Computed values

Within PBE, HgAu<sub>2</sub>I<sub>4</sub> (I4<sub>1</sub>/a) is found to have a volume of the unit cell of 2999 Å³ and a number of atoms in the cell of 28. Within MS2, Rh<sub>2</sub>As (Fm-3m) is found to have a volume of the unit cell of 183.9 Å³ and a number of atoms in the cell of 12.